Simulation summary

At the DFT-HSE06 level, MgCuZn2Se4 (I-42m, No. 121) shows a volume of 23.3 Å³/atom.
According to r2SCAN+rVV10, RbMg4BiSb2 (P4/mmm, No. 123) has an energy of formation of -0.55 eV/atom.
At the PET-OMat-S (machine-learned potential) level, SrCoSi (P4/nmm, No. 129) (remark: without LO-TO splitting) shows a top optical phonon of 373 cm-1.
According to PET-MAD-S 1.6 (machine-learned potential), Ca2AsCl (P4/mmm) has an elastic constant C44 of 27.44 GPa, a Poisson's ratio (Hill average) of 0.193, a longitudinal speed of sound in a polycrystal of 5.375 km/s, a transverse speed of sound in a polycrystal of 3.316 km/s and an elastic Debye temperature of 368.6 K.
At the DFT-HSE06 level, a Hf interstitial in Hf3SiO8 (I-42m, No. 121) (remark: further charges may be stable) shows a transition level above valence band (+4/+2) of 4.02 eV, a transition level below conduction band (+4/+2) of 2.30 eV, a transition level above valence band (+2/+1) of 5.21 eV, a transition level below conduction band (+2/+1) of 1.11 eV, a transition level above valence band (+1/0) of 5.29 eV and a transition level below conduction band (+1/0) of 1.03 eV.
According to r2SCAN with spin–orbit coupling, conduction-band electrons in tetradymite-type Sb2Te2Se (remark: The undoped crystal's own electrons and holes change the coefficient by 10 μV/K or more up to 10¹⁸ per cm³ at 300 K, up to 10¹⁹ at 600 K and up to 10¹⁹ at 900 K, and the second set's often at heavier doping and lower temperature too. Those values, of which some even have their sign reversed, hang on the gap, and on giving electrons and holes the same relaxation time. r2SCAN usually makes a gap too narrow. HSE06 gives these bands a gap of 0.03 eV) has a highest power factor over relaxation time (with a coefficient of at least 100 microvolt per K, 300 K) of 3.0 ×10¹⁰ W/(m K² s).
According to r2SCAN with spin–orbit coupling, Ge3TeSe2 (P3m1, No. 156) (remark: The undoped crystal's own electrons and holes change the coefficient by 10 μV/K or more up to 10¹⁸ per cm³ at 600 K and up to 10¹⁹ at 900 K, and the second set's often at heavier doping and lower temperature too. Those values, of which some even have their sign reversed, hang on the gap, and on giving electrons and holes the same relaxation time. r2SCAN usually makes a gap too narrow. HSE06 gives these bands a gap of 0.55 eV) has a undoped conductivity over relaxation time (300 K) of 0.00085 ×10¹⁸ per Ω m s, a undoped conductivity over relaxation time (600 K) of 0.15 ×10¹⁸ per Ω m s and a undoped conductivity over relaxation time (900 K) of 1.1 ×10¹⁸ per Ω m s.
According to DFT-r2SCAN, Re substituting for Mg in Mg2C3 (Pnnm) (1 in 16) (remark: doubtful) has a largest spin moment on one atom of 0.368 μB.
According to r2SCAN+U, Ca3Co2Te2O12 (P1, No. 1) has an electrons per atom (filled shells, Co 3d) of 6.8, a band centre from the valence band top (filled shells, Co 3d) of -4.64 eV, an electrons per atom (filled shells, Te 5s) of 0.7, a band centre from the valence band top (filled shells, Te 5s) of -9.49 eV, an electrons per atom (filled shells, Te 5p) of 1.2 and a band centre from the valence band top (filled shells, Te 5p) of -5.37 eV.
At the r2SCAN+rVV10 level, SbI3Br2Cl6 (P-1, No. 2) shows an elastic constant (C45) of 0.1 GPa, an elastic constant (C46) of 0.4 GPa and an elastic constant (C56) of 2.3 GPa.
At the r2SCAN+rVV10 level, C10H6B2N4F4 (C2/m) shows an electron mass (at 26° from c) of 2.1 m_e, an electron mass (along b) of 6.2 m_e and an electron mass (at 11° from [101]) of 8.9 m_e.
At the r2SCAN+rVV10 with HSE06 band edges level, NiAl(110) on Ga2O3(010) (β-gallia structure) shows an electron barrier of 1.11 eV.